crystal; space group; functional; result
InSiHS; Pmn21; r2SCAN+rVV10; volume of the unit cell (Z = 4) 346.9 Å³
DyPaO4; I41/amd; DFT-r2SCAN; "volume of the unit cell 307.9 Å³; number of atoms in the cell 24; volume per atom 12.83 Å³"
CsCl-type CoAl; -; LAK; volume of the unit cell (Z = 1) 23.10 Å³
FeB-type HfSi; Pnma; BLYP; "volume of the unit cell (8 atoms) 142.6 Å³; volume per atom 17.83 Å³"